DFT results

At the r2SCAN level, Ba$_4$InSn$_3$ (Pmm2, no. 25) shows a unit cell volume of 324.3 Å³ and a number of formula units Z of 1.

According to PBE, TlIn3PAs3 (Amm2) has a unit cell volume (16 atoms) of 470.0 Å³.

At the r2SCAN+D4 level, V$_4$O$_9$ (C2/m, no. 12) shows a unit cell volume of 618.3 Å³ and a number of formula units Z of 4.

According to r2SCAN+D3(BJ)-ATM, VZrS$_3$Se (Cm, no. 8) has a unit cell volume of 254.1 Å³, a number of atoms in the cell of 12 and a volume per atom of 21.18 Å³.

According to PBEsol, ScNbO$_4$ (C2/m, no. 12) has a unit cell volume (24 atoms) of 326.3 Å³.

At the PET-MAD (a learned potential that was trained on r2SCAN), at its own relaxed structure and not DFT's level, BaH$_2$ (Pnma, no. 62) shows a unit cell volume (Z = 4) of 221.3 Å³ and a volume per atom of 18.44 Å³.

At the PET-OMat-S (machine-learned potential) level, ZrZnInAl (Pmmm, no. 47) shows a unit cell volume of 75.03 Å³ and a number of atoms in the cell of 4.

According to PBEsol, InTaO4 (Cmcm) has a unit cell volume (24 atoms) of 354.7 Å³ and a volume per atom of 14.78 Å³.